A15 niobium-three-tin / WC (remark: doubtful) / electronic density of states near the Fermi level (within about 0.4 eV): 1.061 states/eV per atom